Crystal & Space group & Functional & Conventional cell volume [Å³] & Number of formula units Z & Volume per atom [Å³] \\
\hline
NiMn$_4$Ta$_5$ & P4/mmm, tetragonal & r2SCAN meta-GGA & 141.5 & 1 & 14.15 \\